According to mBEEF, Ba4Se3Te [I4/mmm] (remark: doubtful) has a CBM effective mass of 0.44 m_0.
At the r²SCAN level, orthorhombic Y3NS2 [Immm] shows an intensity reflection coefficient at 450 nm of 10 %, an intensity reflection coefficient at 550 nm of 33 %, an intensity reflection coefficient at 633 nm of 56 % and an intensity reflection coefficient at 650 nm of 60 %.
According to r2SCAN with HSE06 band edges, a vacant silicon site (VSi) in triclinic Ge7Si25 [P1] (site 1a at 0.87 0.88 0.13) (remark: further charges may be stable) has a (-2/-1) level relative to the valence band maximum of 0.89 eV and a (-2/-1) level's depth below the conduction band minimum of 0.18 eV.
At the r2SCAN+rVV10 level, monoclinic Na2Mn2VTe6 [C2/m] shows an average Bader volume of Na of 10.2 Å^3, an average Bader volume of Mn of 12.6 Å^3, an average Bader volume of V of 12.2 Å^3 and an average Bader volume of Te of 41.2 Å^3.
According to r²SCAN, Zr12AlSn3 [P4/mmm] has a Zr 4d partial density of states at the Fermi level per eV per Zr atom of 0.90, an Al 3p partial density of states at the Fermi level per eV per Al atom of 0.38, a Sn 5s partial density of states at the Fermi level per eV per Sn atom of 0.016 and a Sn 5p partial density of states at the Fermi level per eV per Sn atom of 0.36.
According to r2SCAN+U+rVV10, orthorhombic CrV16O41 [Pmm2] has a Cr 3d orbital occupancy per atom of 3.9, a centroid of the occupied Cr 3d PDOS (E_VBM = 0) of -5.02 eV, a V 3d orbital occupancy per atom of 2.9, a centroid of the occupied V 3d PDOS (E_VBM = 0) of -5.00 eV, an O 2p orbital occupancy per atom of 4.7 and a centroid of the occupied O 2p PDOS (E_VBM = 0) of -4.33 eV.
At the r²SCAN level, orthorhombic TaCoPd2 [Amm2] shows a formation energy of -0.2 eV per atom.
At the rMS-RPBEl level, monoclinic V3SnO8 [P2] (remark: doubtful: it includes the strain energy of another functional's geometry) shows a formation energy of -2.0 eV per atom.
According to r2SCAN+rVV10, Pd(111)/TiSi2(111) (C49 type) (remark: this method failed its lab check) has a work of separation of 4.16 J/m^2, an adhesion work (no more than twice the surface energy of the metal) of 3.78 J/m^2 and a contact angle θ of 0 deg.
According to r²SCAN, neutral argon at an interstitial site (Ar_i) in orthorhombic Mg14AlSn [Amm2] (32-atom cell) has a maximum host-atom displacement of 1.472 angstrom.
At the r²SCAN level, monoclinic ScSeS [C2/m] shows a Sc 3d orbital occupancy per atom of 1.6, a Se 4p orbital occupancy per atom of 4.4, a centroid of the occupied Se 4p PDOS (E_VBM = 0) of -2.81 eV, a S 3p orbital occupancy per atom of 4.8 and a centroid of the occupied S 3p PDOS (E_VBM = 0) of -3.25 eV.
At the r2SCAN+rVV10 level, amorphous silicon-carbon-hydrogen (32 at.% Si, 57 at.% C and 11 at.% H, density 2.362 g/cm³) (remark: a learned potential made the glass) shows a harmonic heat capacity at 100 K of 0.184 J g⁻¹ K⁻¹, a harmonic heat capacity at 150 K of 0.355 J g⁻¹ K⁻¹, a harmonic heat capacity at 200 K of 0.520 J g⁻¹ K⁻¹, a harmonic heat capacity at 250 K of 0.667 J g⁻¹ K⁻¹, a harmonic heat capacity at 300 K of 0.793 J g⁻¹ K⁻¹ and a harmonic heat capacity at 400 K of 0.987 J g⁻¹ K⁻¹.
According to r²SCAN, cubic PtIn4 [Pm-3m] (on the lattice of CoIn4) has an average distance from each atom to its closest neighbor of 2.682 angstrom and an average nearest-neighbor distance at the 6-coordinate Pt site of 2.477 angstrom.
According to PBEsol, hexagonal Pd2Si3 [P6_3/mmc] has an electronic DOS in a window of about ±0.2 eV centered on the Fermi energy of 0.274 states/eV per atom.
At the r²SCAN level, orthorhombic Rb2ZnH4 [Pnma] shows an electronic part of the relative permittivity (εel) of 2.90, an ionic part of the relative permittivity of 3.99, an optical refractive index of 1.70, a Δn of 0.006, an optical reflectivity at photon energies below Eg of 0.068 and a clamped-ion polarisability of 11.9 Å³ per formula unit.
According to r²SCAN, orthorhombic RbIn(SeO3)2 [Pnma] has an E_hull of 0.0 meV per atom, an E_coh of 3.90 eV per atom and a ρ of 4.40 g/cm3.